Simulation summary

* FeTa2S5 (space group Cmcm): r²SCAN+rVV10 calculated density 6.07 g/cm³
* Si2(CN2)N2 (space group C2), no spin: r²SCAN calculated density 2.28 g/cm³, atomization energy per atom 5.93 eV atom⁻¹
* In2AlGaTe4 (space group Cm): HSE calculated density 5.365 g/cm³, mean nearest-neighbour (NN) spacing 2.768 Å, a 6.901 Å, b-axis length 12.61 Å, cell length c 6.862 Å, lattice parameter β (conventional cell) 119.9 degrees
* InGa4As2N2Sb (space group Cm): r²SCAN calculated density 5.908 g/cm³, mean nearest-neighbour (NN) spacing 2.151 Å, a 12.68 Å, b-axis length 3.793 Å, cell length c 9.372 Å, lattice parameter β (conventional cell) 120.1 degrees
* MgHf2N2S2 (space group R-3m): rev-vdW-DF2 calculated density 7.43 g/cm³, energy above the convex hull of competing phases 8 meV atom⁻¹
* amorphous 87ZrO2·13TiO2: r²SCAN+rVV10 (remark: a learned potential made the glass) mass density (ρ) 5.37 g/cm³
* Ag2Zn3Al4 (space group P3m1): r²SCAN calculated density 6.00 g/cm³
* Mg2Cu3Al (space group R-3m): r²SCAN calculated density 5.05 g/cm³, energy above the convex hull of competing phases -27 meV atom⁻¹, atomization energy per atom 3.35 eV atom⁻¹, DOS at the Fermi level 0.27 per eV per atom
* PbV2O7 (space group C2): r²SCAN+U calculated density 4.57 g/cm³, energy above the convex hull of competing phases 52 meV atom⁻¹
* LuZn2SbO6 (space group R3): GGA-PBEsol calculated density 7.447 g/cm³, mean nearest-neighbour (NN) spacing 2.008 Å, a 5.312 Å, cell length c 14.33 Å, ⟨dNN⟩ (Lu site, 6-fold coordination) 2.209 Å
* LuInTe3 (space group Cmc21): r²SCAN+D3(BJ) calculated density 6.381 g/cm³, mean nearest-neighbour (NN) spacing 2.828 Å, a 4.368 Å, b-axis length 22.31 Å, cell length c 7.185 Å, Te-site bond distance averaged over the first neighbor shell 2.941 Å
* InGaB4 (space group Immm): r²SCAN calculated density 5.929 g/cm³, mean nearest-neighbour (NN) spacing 2.062 Å, a 3.109 Å, b-axis length 5.387 Å, cell length c 7.619 Å, ⟨dNN⟩ (In site, 12-fold coordination) 2.622 Å
* W2Fe6C (space group Cmmm): r²SCAN calculated density 10.96 g/cm³, atomization energy per atom 5.65 eV atom⁻¹, DOS at the Fermi level 0.475 per eV per atom
* Mg4Cd4Zn7GeSe16 (space group C2): r²SCAN calculated density 4.76 g/cm³, energy above the convex hull of competing phases 49 meV atom⁻¹, atomization energy per atom 2.95 eV atom⁻¹
* BeGeW2Te6 (space group P-1): r²SCAN+rVV10 calculated density 7.45 g/cm³, energy above the convex hull of competing phases 40 meV atom⁻¹, atomization energy per atom 4.11 eV atom⁻¹, DOS at the Fermi level 0.07 per eV per atom
* Hf2FeAl3 (space group R-3m): r²SCAN calculated density 8.30 g/cm³, energy above the convex hull of competing phases 7 meV atom⁻¹, atomization energy per atom 5.15 eV atom⁻¹, DOS at the Fermi level 0.65 per eV per atom
* amorphous Si63Al37 oxynitride with 24% N: r²SCAN+rVV10 (remark: a learned potential made the glass) mass density (ρ) 2.68 g/cm³
* amorphous 31.1Al2O3-37.8HfO2-27SiO2-4.1La2O3 (mol%): r²SCAN+rVV10 (remark: a learned potential made the glass) mass density (ρ) 5.147 g/cm³, Young's modulus 120.100 GPa, mean cation coordination number 5.107, bond length averaged over all bonds 1.952 Å, energy of formation ΔEf -3.331 eV atom⁻¹
* KAg9Al2 (space group I41/amd): r²SCAN calculated density 7.64 g/cm³, energy above the convex hull of competing phases 49 meV atom⁻¹, atomization energy per atom 2.83 eV atom⁻¹, DOS at the Fermi level 0.36 per eV per atom
* amorphous 66SiO2-21SrO-13GeO2 (mol%): r²SCAN+rVV10 (remark: a learned potential made the glass) mass density (ρ) 3.094 g/cm³, Young's modulus 61.081 GPa, mean cation coordination number 4.575, bond length averaged over all bonds 1.939 Å, energy of formation ΔEf -2.886 eV atom⁻¹
* MoP2O7 (space group C2): r²SCAN+U calculated density 3.71 g/cm³, energy above the convex hull of competing phases 20 meV atom⁻¹
* amorphous 47.9ZrO2-22.7Al2O3-29.4HfO2 (mol%): r²SCAN+rVV10 (remark: a learned potential made the glass) mass density (ρ) 5.828 g/cm³, Young's modulus 133.969 GPa, mean cation coordination number 5.829, bond length averaged over all bonds 2.030 Å, energy of formation ΔEf -3.515 eV atom⁻¹
* amorphous Ga18Te82: r²SCAN+rVV10 mass density (ρ) 5.520 g/cm³, Young's modulus 20.748 GPa, mean coordination number 2.707, bond length averaged over all bonds 2.742 Å, energy of formation ΔEf -0.068 eV atom⁻¹
* amorphous Fe62B24Co7Hf7: r²SCAN (remark: a learned potential made the glass) mass density (ρ) 8.30 g/cm³